Calculated properties

When monoclinic NiPdO3 [#15] is calculated with r2SCAN+U, the calculated smallest valence-to-conduction band separation at the same k-point is 0.78 eV.

When cubic AcMn3Ga4O12 [#204] is calculated with r2SCAN+U, the average volume per atom is 10.4 Å^3/atom.